Calculated properties

PBE run on La2TmMg (P4/mmm, No. 123) finished: unit-cell volume (4 atoms) = 129.9 Å³, volume per atom = 32.47 Å³
PBEsol run on LaPd2Au (R-3m, No. 166) finished: cell volume (hexagonal axes) = 246.8 Å³, number of atoms in the cell = 12
r²SCAN+rVV10 run on Ca6N2Te3 (R-3c, No. 167) finished: volume of the unit cell (hexagonal axes) = 1622 Å³, number of formula units Z = 6, volume per atom = 24.57 Å³
r²SCAN run on CoSi (R-3m, No. 166) finished: cell volume (hexagonal axes) = 143.0 Å³, number of formula units Z = 6
HSE06 run on Sr2Ag3Al (Cm, No. 8) finished: cell volume = 313.6 Å³, number of atoms in the cell = 12, volume per atom = 26.13 Å³
r²SCAN run on W4MoC5 (P-6m2) finished: unit-cell volume = 104.0 Å³, number of formula units Z = 1
PBE run on Sr3BiI3 (Pm-3m) finished: volume of the unit cell = 308.6 Å³, number of formula units Z = 1, volume per atom = 44.09 Å³
SevenNet-l3i5 (machine-learned potential) run on ZnSnO3 (R32, No. 155) finished: unit-cell volume (hexagonal axes) = 357.5 Å³, number of atoms in the cell = 30
r²SCAN run on marcasite-type FeP2 (Pnnm) finished: unit cell volume = 75.42 Å³, number of atoms in the cell = 6
MACE-MPA-0 (machine-learned potential) run on WTiSi2 (P-6m2) finished: unit cell volume = 58.58 Å³, number of atoms in the cell = 4, volume per atom = 14.65 Å³
PBEsol run on Ru3NiSi4 (R3, No. 146) finished: unit cell volume (hexagonal axes, 24 atoms) = 298.5 Å³
r²SCAN run on ScC (Pnma, No. 62) finished: unit cell volume = 198.7 Å³, number of formula units Z = 8, volume per atom = 12.42 Å³
rev-vdW-DF2 run on Sr4Nd4Ga3AlO16 (C2, No. 5) finished: volume of the unit cell = 730.8 Å³, number of formula units Z = 2
SevenNet-0 (machine-learned potential) run on Zr3GaO (Cmcm, No. 63) finished: conventional cell volume = 342.0 Å³, number of atoms in the cell = 20
PBE run on Nb4Co7Cu (P2/m, No. 10) finished: cell volume V = 153.6 Å³, number of formula units Z = 1, volume per atom = 12.80 Å³
PBEsol run on Zr2Si2TeSe (P4mm) finished: unit cell volume = 117.5 Å³, number of atoms in the cell = 6
HSE06 run on cubic perovskite SrFeO3 (Pm-3m, No. 221) finished: unit cell volume (5 atoms) = 56.37 Å³, volume per atom = 11.27 Å³
PET-MAD-S 1.6 (machine-learned potential) run on TaMo (Cmmm, No. 65) finished: cell volume = 67.06 Å³, number of atoms in the cell = 4
r²SCAN run on HfZr2O6 (Pnnm, No. 58) finished: cell volume (Z = 2) = 229.7 Å³
r²SCAN run on Bi6O8S (R-3, No. 148) finished: cell volume V (hexagonal axes) = 841.1 Å³, number of formula units Z = 3, volume per atom = 18.69 Å³
MACE-MPA-0 (machine-learned potential) run on CoAu5Al2Bi2 (P3m1) finished: unit cell volume = 216.8 Å³, number of formula units Z = 1
LDA run on KBaHgSb (P-43m, No. 215) finished: unit cell volume = 515.7 Å³, number of atoms in the cell = 16, volume per atom = 32.23 Å³
HSE06 run on RbNaLiAsCl6 (R3, No. 146) finished: cell volume V (hexagonal axes) = 887.4 Å³, number of formula units Z = 3
PET-OMAD-S (machine-learned potential) run on SrTaP2Cl (Ima2) finished: cell volume (20 atoms) = 453.6 Å³, volume per atom = 22.68 Å³